{"compound": "Zn0.375Mg0.625TiO3", "space_group": "R-3", "system": "random alloy", "method": "r²SCAN", "E_mix [meV/atom]": -0.9, "regular solution parameter Ω [eV per shared site]": -0.018, "ρ_calc [g cm⁻³]": 4.39, "relative excess volume V^E/V_Vegard [%]": 0.0}